At the hybrid DFT (HSE06) level, monoclinic 6H-perovskite Ba3CaIr2O9 shows a calculated band gap E_g of 1.00 eV.

According to DFT (r2SCAN), Co3Ni [Pm-3m] (remark: metallic, and in good metals electrons carry most of the heat) has a Wiedemann–Franz estimate of the electron thermal conductivity in PBEsol at 300 K of 370 W/mK, a B/G ratio of 2.48, a speed of sound (longitudinal) of 5.99 km s⁻¹, a shear sound velocity of 3.07 km s⁻¹, a Debye velocity of 3.44 km s⁻¹, a Debye temperature θ_D of 465 K and a glass limit of κ_lat of 1.4 W/mK.

According to DFT (r2SCAN), BaCa2Zn2Ge2 [R-3m] has an electron occupation of the 4p subshell per germanium atom of 4.2 and a band center ε_4p − E_F of occupied Ge states of -2.74 eV.

According to G₀W₀@r²SCAN, Ca3CoN3 [P63/m] (start: r²SCAN) has a r2SCAN+G0W0 band gap of 1.55 eV, a smallest same-spin direct gap from G0W0 on top of r²SCAN of 1.64 eV, a spin splitting of the conduction band edge (r2SCAN+G0W0) of 0.00 eV and an energy separation between the spin-up and spin-down valence band maxima in single-shot GW starting from r2SCAN of 0.00 eV.

According to DFT (r2SCAN), NpCuPO [P4/nmm] has an interband imaginary permittivity ε″ at 0.5 eV of 7.0, an interband imaginary permittivity ε″ at 0.75 eV of 22, an interband imaginary permittivity ε″ at 1 eV of 23, an interband imaginary permittivity ε″ at 1.25 eV of 26, an interband imaginary permittivity ε″ at 1.5 eV of 17 and an interband imaginary permittivity ε″ at 2 eV of 13.

At the r²SCAN+rVV10 with HSE06 band edges level, Al substituting for Zn (Al_Zn) in HgZn3Te4 [Pmn2_1] (Wyckoff 2a (0, 0.83, 0.5), at the chemical potential limit that most favors the defect) shows a formation energy (E_F = E_g/2) of 0.36 eV.

At the r²SCAN with spin–orbit coupling level, conduction electrons in BaGaSnH [P3m1] (remark: The undoped crystal's own electrons and holes change the coefficient by 10 μV/K or more up to 10¹⁸ per cm³ at 900 K, and the second set's often at heavier doping and lower temperature too. Those values hang on the gap, and on giving electrons and holes the same relaxation time. r2SCAN usually makes a gap too narrow. HSE06 gives these bands a gap of 0.69 eV) shows a Seebeck coefficient at 600 K and a carrier concentration of 1e+18 cm⁻³ of -379 μV K⁻¹, a Seebeck coefficient at 600 K and a carrier concentration of 1e+19 cm⁻³ of -250 μV K⁻¹, a Seebeck coefficient at 600 K and a carrier concentration of 1e+20 cm⁻³ of -175 μV K⁻¹ and a Seebeck coefficient at 600 K and a carrier concentration of 1e+21 cm⁻³ of -66 μV K⁻¹.

According to DFT (r2SCAN), Sr2AuZn2 [Amm2] has a mean atoms-in-molecules (AIM) basin volume for Sr of 21.0 Å3, a mean atoms-in-molecules (AIM) basin volume for Au of 32.8 Å3 and a mean atoms-in-molecules (AIM) basin volume for Zn of 29.4 Å3.